Computed values

When melt-quenched amorphous B40Mo34W16Si10 is calculated with r2SCAN meta-GGA (remark: a learned potential made the glass), the harmonic vibrational heat capacity per unit mass at 100 K is 0.132 J g⁻¹ K⁻¹, the harmonic vibrational heat capacity per unit mass at 150 K is 0.190 J g⁻¹ K⁻¹, the harmonic vibrational heat capacity per unit mass at 200 K is 0.231 J g⁻¹ K⁻¹, the harmonic vibrational heat capacity per unit mass at 250 K is 0.261 J g⁻¹ K⁻¹, the harmonic vibrational heat capacity per unit mass at 300 K is 0.283 J g⁻¹ K⁻¹ and the harmonic vibrational heat capacity per unit mass at 400 K is 0.310 J g⁻¹ K⁻¹.
We ran r2SCAN+rVV10 on melt-quenched amorphous 81.8Ta2O5-18.2PbO (mol%) (remark: a learned potential made the glass) and found that its harmonic vibrational heat capacity per unit mass at 500 K is 0.333 J g⁻¹ K⁻¹ and its harmonic vibrational heat capacity per unit mass at 600 K is 0.345 J g⁻¹ K⁻¹.
When melt-quenched amorphous 78.8HfO2-21.2Sc2O3 (mol%) is calculated with r2SCAN+rVV10 (remark: a learned potential made the glass), the harmonic vibrational heat capacity per unit mass at 500 K is 0.391 J g⁻¹ K⁻¹ and the harmonic vibrational heat capacity per unit mass at 600 K is 0.404 J g⁻¹ K⁻¹.
We ran r2SCAN+rVV10 on amorphous Hf-Si-O-N (cation ratio Hf:Si = 92:8, N/(N+O) = 0.16) (remark: a learned potential made the glass) and found that its harmonic vibrational heat capacity per unit mass at 500 K is 0.321 J g⁻¹ K⁻¹ and its harmonic vibrational heat capacity per unit mass at 600 K is 0.333 J g⁻¹ K⁻¹.